Within r2SCAN+rVV10, hexagonal LaMg2 in P-62m, hexagonal is found to have a cell volume V of 261.6 Å³ and a number of formula units Z of 3.
cubic Hf2PdAu in Fm-3m, cubic was studied in HSE06, where its cell volume V (Z = 4) equals 303.3 Å³ and its volume per atom equals 18.96 Å³.
Within r2SCAN, Mo2O3 in C2/m is found to have a cell volume V (10 atoms) of 109.2 Å³.
Within LDA, monoclinic Mg2Sn2P3As in C2, monoclinic is found to have a cell volume V of 401.8 Å³ and a number of formula units Z of 2.
In2AsSb in Aem2 was studied in r2SCAN, where its cell volume V equals 1015 Å³ and its number of formula units Z equals 8.
Within r2SCAN, BaSrMn3As4 in Imm2 is found to have a cell volume V (Z = 4) of 846.7 Å³.
Within r2SCAN+rVV10, rhombohedral AgCuAl2O4 in R-3m, rhombohedral is found to have a cell volume V (hexagonal axes, 24 atoms) of 248.9 Å³.
SnGe3 in Cm was studied in PBEsol, where its cell volume V equals 410.0 Å³, its number of formula units Z equals 4 and its volume per atom equals 25.63 Å³.
triclinic CdTh(PO4)2 in P-1, triclinic was studied in r2SCAN, where its cell volume V (24 atoms) equals 283.9 Å³.
Within rev-vdW-DF2, HfRuCl6 in P-31m is found to have a cell volume V (Z = 1) of 196.4 Å³ and a volume per atom of 24.55 Å³.
Within r2SCAN, tetragonal LiBiCu2F8 in I422, tetragonal is found to have a cell volume V of 293.0 Å³ and a number of atoms in the cell of 24.
Within PBE, orthorhombic Tb8Fe5B12 in Immm, orthorhombic is found to have a cell volume V (Z = 2) of 692.5 Å³.
orthorhombic Pt2B in Pnnm, orthorhombic was studied in HISS, where its cell volume V equals 77.01 Å³, its number of formula units Z equals 2 and its volume per atom equals 12.84 Å³.
Within r2SCAN, MnFeN2 in I-42d is found to have a cell volume V (16 atoms) of 172.5 Å³.
Within GFN1-xTB (tight binding), GeC in Cm is found to have a cell volume V of 258.3 Å³ and a number of atoms in the cell of 20.
Within HSE06, triclinic In2AlGaS4 in P1, triclinic is found to have a cell volume V of 211.0 Å³ and a number of formula units Z of 1.
NaTiTa2O6 in Fm-3m was studied in MACE-MPA-0 (machine-learned potential), where its cell volume V equals 507.0 Å³, its number of atoms in the cell equals 40 and its volume per atom equals 12.67 Å³.
Within PBE+D3, orthorhombic KV2O4(IO3)3 in Ima2, orthorhombic is found to have a cell volume V (76 atoms) of 1136 Å³ and a volume per atom of 14.95 Å³.
monoclinic CdZn3(CN2)4 in C2, monoclinic was studied in r2SCAN+rVV10, where its cell volume V equals 392.0 Å³, its number of formula units Z equals 2 and its volume per atom equals 12.25 Å³.
Within PBE0, cubic barium sulphide in Pm-3m, cubic is found to have a cell volume V of 55.84 Å³, a number of formula units Z of 1 and a volume per atom of 27.92 Å³.
KAg11V4O16 in Pbca was studied in LAK, where its cell volume V (128 atoms) equals 1971 Å³.
Within PBE, orthorhombic Dy2Co3Ga7Ge2 in Cmcm, orthorhombic is found to have a cell volume V of 890.4 Å³, a number of atoms in the cell of 56 and a volume per atom of 15.90 Å³.
triclinic Sr3ZrO5 in P-1, triclinic was studied in r2SCAN, where its cell volume V (36 atoms) equals 578.9 Å³ and its volume per atom equals 16.08 Å³.
tetragonal SrTaNO2 in I4cm, tetragonal was studied in PET-OMAD-S (machine-learned potential), where its cell volume V equals 259.2 Å³ and its number of atoms in the cell equals 20.
Within PBEsol, cubic RuPtAgTi in F-43m, cubic is found to have a cell volume V of 239.8 Å³, a number of formula units Z of 4 and a volume per atom of 14.99 Å³.
Within r2SCAN+rVV10, MoCdInF6 in P312 (remark: doubtful: it relaxed to a cell whose proportions differ from the given one's by over 8%) is found to have a cell volume V (9 atoms) of 156.7 Å³.
orthorhombic Hf4Au2Zn in Cmmm, orthorhombic was studied in r2SCAN, where its cell volume V equals 266.1 Å³ and its number of formula units Z equals 2.
triclinic ZnCd3S3Se in P1, triclinic was studied in PBEsol, where its cell volume V equals 193.0 Å³ and its number of formula units Z equals 1.
scheelite-type barium tungstate was studied in HSE06, where its cell volume V equals 407.3 Å³ and its number of formula units Z equals 4.
Within PBEsol, orthorhombic CoNiSi2 in Pmc21, orthorhombic is found to have a cell volume V (8 atoms) of 92.68 Å³.
Within r2SCAN, monoclinic TiWCoAg in Pm, monoclinic is found to have a cell volume V (8 atoms) of 119.4 Å³.
Within PBEsol, monoclinic Mg3SnO4 in Cm, monoclinic is found to have a cell volume V of 427.4 Å³ and a number of formula units Z of 4.